AM05 run on Si4CSn3 (Pm) finished: cell volume V (Z = 1) = 184.6 Å³